crystal	space group	system	method	remark	tensile surface stress averaged over directions [N/m]
(1 0 1) Zn$_2$GeAs$_4$ surface	Pnma, No. 62	top layer Zn$_2$As, then As	DFT (r2SCAN)	-	-0.1
(0 0 1) CaMnSn surface	P4/nmm, No. 129	top layer Ca, then Sn	DFT (r2SCAN)	-	0.5
(3 1 0) K$_2$AuSb surface	Cmcm, No. 63	top layer half a plane of K, then Sb, half a plane of K and 2 Au	r²SCAN+rVV10	-	0.2
SrPd2Ge2	I4/mmm	(001) surface, ending in half a plane of Sr over Ge	DFT (r2SCAN)	-	0.5
(1 0 0) ThBi$_2$ surface	P4/nmm, No. 129	top layer half a plane of ThBi$_2$, then ThBi$_2$	r²SCAN+rVV10	-	1.0
(0 1 0) Ca$_3$Au surface	Pnma, No. 62	top layer Ca, then CaAu	DFT (r2SCAN)	-	0.4
(1 0 1) RbNa$_2$NiO$_2$ surface	I4/mmm, No. 139	top layer half a plane of Rb, then Na	DFT (r2SCAN)	The ionisation energy lies outside the usual range, so it may be wrong	0.7
(10-10) Nb$_5$N$_6$ surface	P6$_3$/mcm, No. 193	top layer half a plane of NbN$_2$, then Nb$_2$N$_2$	DFT (r2SCAN)	-	-0.4
(10-10) Cs$_2$S$_2$O$_6$ surface	P6$_3$mc, No. 186	top layer Cs (out of CsS$_2$), then O, 2 O, 2 S (out of CsS$_2$) and 2 O	DFT (r2SCAN)	-	0.2
Sr3EuRhO6	R-3c	(11-20) surface, ending in 2 Sr over 2 O	DFT (r2SCAN)	-	0.7
(1 -1 0) C$_{11}$H$_{10}$Cl$_2$CuIN$_2$S$_2$ surface	P-1, No. 2	top layer H, then HI	r²SCAN+rVV10	-	0.0
AgAlO2	P63/mmc	(21-30) surface, ending in AgO2 over 2 Al	DFT (r2SCAN)	-	1.1
L12 Fe3Pt	Pm-3m	(110) surface, ending in half a plane of Fe over FePt	DFT (r2SCAN)	-	1.4
(1 1 0) MgIn$_3$ surface	Pm-3m, No. 221	top layer half a plane of In, then MgIn	DFT (r2SCAN)	-	0.4
(0 0 1) AgMnPO$_4$ surface	P-1, No. 2	top layer O, then P	r²SCAN+U	-	0.9
(10-10) CsK$_2$ surface	P6$_3$/mmc, No. 194	top layer half a plane of K, then 2 K and Cs$_2$K	DFT (r2SCAN)	-	0.1
(1 0 0) Y$_4$C$_7$ surface	P2$_1$/c, No. 14	top layer C, then C (out of YC), Y (out of YC), C, 2 Y, C, C (out of YC), Y (out of YC) and 2 C	DFT (r2SCAN)	-	0.6
Li5In4	P-3m1	(10-10) surface, ending in Li2In over LiIn2	DFT (r2SCAN)	-	0.6
(1 1 1) rock salt VN surface	-	top layer half a plane of V, then N	DFT (r2SCAN)	-	1.3
(11-21) Ge$_2$Sb$_2$S$_5$ surface	P-3m1, No. 164	top layer half a plane of S, then Sb, S and Ge	r²SCAN+rVV10	-	0.5
Co3ZnGa2	P4/mmm	(001) surface, ending in half a plane of Zn over Co	DFT (r2SCAN)	-	2.3
(0 0 1) TiCoB$_3$ surface	Cmcm, No. 63	top layer TiCoB$_3$, then TiCoB$_3$	DFT (r2SCAN)	-	1.8
(0 1 0) BaVS$_3$ surface	Cc, No. 9	top layer S, then Ba	DFT (r2SCAN)	-	0.3
(1 0 3) CoPd$_3$Cu$_2$ surface	P4/mmm, No. 123	top layer CoPd$_3$Cu$_2$, then CoPd$_3$Cu$_2$	DFT (r2SCAN)	-	2.1